Calculated properties

* Ca₃LaRh₄Sn₈ in Cm: DFT-PBEsol volume of the conventional unit cell 704.7 Å³, number of formula units Z 2, volume per atom 22.02 Å³
* ZnO: DFT-r2SCAN cell volume V 47.24 Å³, number of formula units Z 2
* La3AcCu2O8 in P4mm: DFT-r2SCAN unit cell volume 205.8 Å³, number of formula units Z 1
* Zr₄C₂SbTe in P6̄m2: DFT-PBEsol volume of the unit cell (8 atoms) 140.6 Å³, volume per atom 17.57 Å³